compound & space group & method & result \\
\hline
cobalt aluminum oxide CoAl3O6 & R-3, rhombohedral & r2SCAN+U & calculated density 4.60 g/cm³; energy relative to the most stable decomposition products 24 meV per atom \\
potassium magnesium phosphide KMgP & P4/nmm, tetragonal & r2SCAN meta-GGA & calculated density 2.10 g/cm³; energy relative to the most stable decomposition products -168 meV per atom; cohesive energy 2.80 eV per atom \\
Cu4NiO5 & Pmmn & r2SCAN meta-GGA & calculated density 6.53 g/cm³; energy relative to the most stable decomposition products 66 meV per atom; cohesive energy 4.22 eV per atom \\
cesium manganese sulfide Cs2MnS4 & Iba2, orthorhombic & r2SCAN meta-GGA & calculated density 3.42 g/cm³; energy relative to the most stable decomposition products 87 meV per atom; cohesive energy 3.32 eV per atom \\